First-principles data

DFT-r2SCAN predicts that Cu3Ni [Pm-3m] has a net moment of 0.00 μB/formula unit.